Calculated properties

crystal & space group & system & method & result \\
\hline
BeIn2Br4 & P21/m & - & r2SCAN+rVV10 & distance to the convex hull 0.0 meV per atom; crystal binding energy relative to isolated atoms 3.08 eV per atom; mass per unit volume 4.48 g/cm^3 \\
Sc₂Rh₃Ga intermetallic & P-3m1, #164 & - & HSE & electronic density of states near the Fermi level (within about 0.4 eV) 0.186 states/eV per atom \\
Ca₂ZnAs₂ (calcium zinc arsenide) & Ibam, #72 & - & r²SCAN & average net Bader charge per Ca atom 1.44 e; average net Bader charge per Zn atom 0.35 e; average net Bader charge per As atom -1.61 e \\
Ca₂Bi₂O₂Se₃ & C2/m, #12 & - & r²SCAN & low-frequency dielectric constant 45.9 \\
Ba₆Ag₅Zn intermetallic & Cmmm, #65 & - & r²SCAN & mean imaginary dielectric constant ε₂ due to interband transitions at wavelengths of 800 to 2500 nm 8.0 \\
NaCd2Zn2P3 & R-3m & at 300 K & r²SCAN & cubic-to-harmonic force ratio in percent at classical thermal displacements 25; 4ph percentage of the scattering rate of heat-carrying modes 14; off-diagonal contribution to lattice thermal conductivity in percent 5 \\
InGaTeS & Pm, #6 & - & PET-OMAD-S+D3(BJ) (machine-learned potential) & K0 36 GPa \\
CaCoGa₂ intermetallic & Cmcm, #63 & - & r²SCAN & maximum spin moment within an atomic sphere 0.76 Bohr magnetons \\